Simulation summary

- In₂Al₃P₅ [R3̄m, No. 166]: DFT (LDA) density of states within about 0.2 eV of the Fermi energy 0.440 states/eV per atom
- TlHfO(AsO₄) [P2₁/c, No. 14]: DFT (r2SCAN) G 42 GPa, elastic modulus 104 GPa
- BiMg₂RhO₆ [R3, No. 146]: DFT (r2SCAN) electronic dielectric constant 11.9, ionic dielectric constant ε_ion 6.03, n 3.45, linear birefringence 0.148, optical reflectivity at photon energies below Eg 0.303, αel 21.1 Å³ per formula unit
- MgO [Pm3̄m, No. 221]: DD-r2SCANH calculated minimum direct energy gap 6.896 eV; vs experiment: MgO (Fm-3m): band gap = 7.67 eV (ground-state structure, not zinc-blende; at Γ)
- Zn2SeS [P3m1]: DFT (r2SCAN) (remark: signs depend on the cell's orientation) piezoelectric stress coefficient e15 0.07 C/m2, piezoelectric stress coefficient e22 -0.07 C/m2, piezoelectric stress coefficient e31 0.09 C/m2, piezoelectric stress coefficient e33 -0.11 C/m2
- Cs₄CaNi₃F₁₂ [R3̄m, No. 166]: r2SCAN+U mean phonon frequency ⟨ω⟩ for Cs atoms 71 cm^-1, mean phonon frequency ⟨ω⟩ for Ca atoms 237 cm^-1, mean phonon frequency ⟨ω⟩ for Ni atoms 232 cm^-1, mean phonon frequency ⟨ω⟩ for F atoms 256 cm^-1
- MnTiF₆ [P1̄, No. 2], -3% biaxial strain parallel to (010): DFT (r2SCAN) (remark: doubtful) harmonic mean of the directional hole effective masses 2.169 m₀
- amorphous Ge30Se52S18: r2SCAN with HSE06's shift (remark: a learned potential made the glass; this method failed a lab check: Tauc gap, between like materials) calculated optical band gap (Tauc) 1.716 eV
- TbCuIn [P-62m]: DFT (r2SCAN) reflectivity for light of wavelength 450 nm 49 %, reflectivity for light of wavelength 550 nm 53 %, reflectivity for light of wavelength 633 nm 52 %, reflectivity for light of wavelength 650 nm 53 %
- BaGeP₂ [I4̄2d, No. 122], temp. 600 K: r2SCAN+rVV10 median mean free path of heat-carrying phonons 10 nm, v_median of heat-carrying phonons 2.3 km/s, median lifetime of heat-carrying phonons 4.4 ps
- ScInSe₂ [R3m, No. 160]: r2SCAN+rVV10 K/G 1.81, longitudinal wave velocity 3.93 km/s, vt 2.22 km/s, average speed of sound 2.47 km/s, Debye temperature θD 251 K, κ_min 0.54 W m⁻¹ K⁻¹
- TaRu₂ [Cmmm, No. 65]: hybrid DFT (HSE06) lowest zone-center optical phonon frequency (negative if imaginary) 93.89 cm^-1
- MgHgSe₂ [P1, No. 1], temp. 300 K: r2SCAN+rVV10 median group velocity vg of the heat carriers in the most thermally resistive direction 0.82 km/s, median heat-carrier lifetime in the least thermally conductive direction 8.7 ps
- FeB-type HfSi(100) surface, terminated by Hf over Si: DFT (r2SCAN) scalar surface stress ½ Tr f (positive if tensile) -0.3 N/m
- LaCo₆Si₆ [P6/mmm, No. 191]: DFT (r2SCAN) La-5d N(EF) per eV per La atom 0.24, La-4f N(EF) per eV per La atom 0.035, Co-3d N(EF) per eV per Co atom 0.49, Si-3p N(EF) per eV per Si atom 0.14
- Zr₂Pd₂Bi [P4/mbm, No. 127]: DFT (r2SCAN) Zr 4d orbital occupancy per atom 2.9, DOS-weighted average of E − EF over occupied Zr 4d states -2.56 eV, Pd 4d orbital occupancy per atom 9.2, DOS-weighted average of E − EF over occupied Pd 4d states -4.03 eV, Bi 6s orbital occupancy per atom 1.7, DOS-weighted average of E − EF over occupied Bi 6s states -11.75 eV